Simulation summary

1. monoclinic HfO₄Si in C2/m: SevenNet-0 (machine-learned potential) cell volume V 294.2 Å³, number of atoms in the cell 24
2. Ag2PdSn in Pm: DFT-r2SCAN cell volume V (8 atoms) 142.3 Å³, volume per atom 17.79 Å³
3. orthorhombic HgPb₃SeTe₃ in Amm2: PET-MAD-S 1.6 (machine-learned potential) cell volume V (16 atoms) 550.7 Å³
4. RuCo2Ni3Al6 in Pmm2: MACE-MPA-0 (machine-learned potential) cell volume V (Z = 1) 146.2 Å³
5. Y6Bi3Sb2Te in C2/m: r2SCAN+rVV10 cell volume V 726.2 Å³, number of formula units Z 2
6. hexagonal Al₃Ge₂PtZr₃ in P-62m: DFT-r2SCAN cell volume V (Z = 1) 158.3 Å³
7. hexagonal CTa in P6₃/mmc: r2SCAN+rVV10 cell volume V 178.9 Å³, number of formula units Z 8, volume per atom 11.18 Å³
8. orthorhombic Co₆Ta₅W in Immm: r2SCAN+rVV10 (remark: doubtful: a missing or small moment may come from starting with too little spin, or none) cell volume V (Z = 2) 327.7 Å³
9. tetragonal Cu₈Lu₃O₁₆ in P-4: r2SCAN+U cell volume V 292.7 Å³, number of formula units Z 1
10. hexagonal Mo₂N₃ in P6₃/mcm: DFT-r2SCAN cell volume V (Z = 8) 398.8 Å³
11. KGaTe2 in I-42d: r2SCANh cell volume V (16 atoms) 580.5 Å³
12. AlIn2GaPSb3 in Pm: MACE-MPA-0 (machine-learned potential) cell volume V (8 atoms) 245.0 Å³